compound  space group  system  expt.  functional  remark  result
Co4Ni15Ir  P4/mmm  -  -  DFT (r2SCAN)  -  cobalt 3d occupation number per atom 7.7; mean energy of the filled cobalt 3d states measured from the Fermi level -3.09 eV; nickel 3d occupation number per atom 8.8; mean energy of the filled nickel 3d states measured from the Fermi level -2.47 eV; iridium 5d occupation number per atom 8.1; mean energy of the filled iridium 5d states measured from the Fermi level -3.46 eV
diamond-cubic carbon  -  diffusion of interstitial Mg, charge state +2  -  RPA+ on r2SCAN's orbitals  -  E_mig for diffusion in three dimensions 2.14 eV
NiFeMn2N  P4/mmm, No. 123  -  -  r2SCAN + spin-orbit coupling  -  orbital magnetic moment of nickel with spins along c 0.071 μB; orbital magnetic moment of nitrogen with spins along c -0.002 μB
Sc6AsTe3S2  C2/m  -  -  DFT (r2SCAN)  -  average interband ε₂ between 800 and 2500 nm 15
Cr3SrO4  Pm-3n, No. 223  -  -  r2SCAN+U  -  volume per atom 12.1 Å³ per atom
BeSiAs2  I-42d  on the lattice of BeSiP2  -  DFT (r2SCAN)  -  mean NN distance 2.181 Å; mean distance between the arsenic site and the 4 closest atoms 2.214 Å
CdZn2WN4  Pmn21  -  -  DFT (r2SCAN)  -  volume per atom 13.1 Å³ per atom
Be17Nb2  C2/m, No. 12  -  Be17Nb2 (hR19, R-3m): Young's modulus = 320 GPa; Be17Nb2 (hR19, R-3m): shear modulus = 143 GPa  DFT (r2SCAN)  -  shear modulus of elasticity 147 GPa; Young's modulus 327 GPa
La3Au3Al  C2/m  -  -  DFT (r2SCAN)  -  aluminum 3p occupation number per atom 2.3; mean energy of the filled aluminum 3p states measured from the Fermi level -2.60 eV
wurtzite boron phosphide  -  valence-band holes  -  r2SCAN + spin-orbit coupling  -  S at carrier concentration 1e+18 cm⁻³ and T = 300 K 435 uV/K; S at carrier concentration 1e+19 cm⁻³ and T = 300 K 246 uV/K; S at carrier concentration 1e+20 cm⁻³ and T = 300 K 90 uV/K
Ru2BiLuO7  Imma, No. 74  Mössbauer hyperfine parameters of 99Ru  -  DFT (r2SCAN)  -  site-averaged isomer shift δ_IS (rel. to Ru metal) -0.27 mm/s
Y6SeO12  R-3  Mg on Y's site, in equilibrium with the phases into which the crystal would decompose  -  r2SCAN with HSE06 band edges  further charges may be stable  formation energy in the +1 charge state with the Fermi level at the valence band maximum 0.64 eV; formation energy in the 0 charge state with the Fermi level at the valence band maximum 1.80 eV; formation energy in the -1 charge state with the Fermi level at the valence band maximum 2.96 eV
BiGaBa2As  P21/m, No. 11  -  -  r2SCAN+rVV10  -  N(E_F) 0.43 per eV per atom
Ti2Se3  Cc, No. 9  -  -  DFT (r2SCAN)  -  Ti 3d projected DOS at the Fermi level (states/eV per Ti atom) 0.87; Se 4p projected DOS at the Fermi level (states/eV per Se atom) 0.071
Cr2GeTe3  P-31m, No. 162  -  -  r2SCAN+rVV10  -  volume per atom 25.8 Å³ per atom
K2HgGeCl6  R3  -  -  r2SCAN+rVV10  -  volume per atom 27.2 Å³ per atom